Q: What does r2SCAN+rVV10 give for a-(Al₂O₃)₀.₂₄₆(BaO)₀.₄₃₅(La₂O₃)₀.₂₀₃(SiO₂)₀.₁₁₆ (remark: a learned potential made the glass)?
A: The mean Born effective charge of aluminum is 2.54 e, the mean Born effective charge of barium is 2.66 e, the mean Born effective charge of lanthanum is 3.87 e, the mean Born effective charge of oxygen is -2.15 e and the mean Born effective charge of silicon is 3.03 e.

Q: What does r2SCAN with HSE06 band edges give for a Nd-on-Zn substitution in columbite-type V₂ZnO₆ (in the growth that favours it most)?
A: The defect formation energy at the valence band maximum (q = +1) is -0.89 eV and the defect formation energy at the valence band maximum (q = 0) is 1.98 eV.

Q: What does SCAN+rVV10 give for orthorhombic Rh₂Ni (Immm) (on the lattice of IrRh2)?
A: The electronic DOS in a window of about ±0.2 eV centered on the Fermi energy is 1.357 states/eV per atom, the Fermi-surface average of vF is 2.763 10⁵ m/s, the spin polarization near the Fermi level is 13.43 % and the maximum local spin moment is 0.926 μ_B.

Q: What does r2SCAN+rVV10 give for Mg2In2Se5 (P-3m1) (at 300 K)?
A: The median velocity of phonons carrying heat along the worst-conducting direction is 1.2 km s⁻¹ and the median lifetime of the phonons responsible for heat conduction along the hardest heat-flow direction is 53 ps.

Q: What does r2SCAN give for cubic PtN₂ (Pa-3) (at 600 K)?
A: The phonon thermal conductivity is 100 W m-1 K-1, the κ_lat without phonon-isotope scattering is 100 W m-1 K-1, the lattice thermal conductivity at a grain size of 100 nm is 36 W m-1 K-1, the lattice heat diffusivity is 27 mm²/s, the CV is 3.78 MJ/(m³ K) and the heat-capacity-weighted phonon–phonon linewidth in per cent of frequency is 0.70.

Q: What does r2SCAN+rVV10 give for Rb2Mn3S4 (Ibam)?
A: The incompressibility is 32 GPa.

Q: What does r2SCAN+rVV10 give for a-Hf₀.₇₈Si₀.₂₂O₀.₈N₀.₈ (remark: a learned potential made the glass)?
A: The Cahill–Pohl κ_min at room temperature is 0.96 W m-1 K-1, the glass-limit thermal conductivity from Cahill's formula for T ≫ ΘD is 1.1 W m-1 K-1, the P-wave velocity VP is 5.11 km s⁻¹ and the transverse sound velocity is 2.69 km s⁻¹.

Q: What does PBEsol give for orthorhombic MoWTaHf (Pmmm)?
A: The incompressibility is 214 GPa.